Formula; Space group; Theory; Volume of the unit cell [Å³]; Number of atoms in the cell
Li6NiPb2; P-62m; MACE-MPA-0 (machine-learned potential); 168.5; 9
orthorhombic Pb2SnTiO6; Pmm2, no. 25; SevenNet-l3i5 (machine-learned potential); 137.9; 10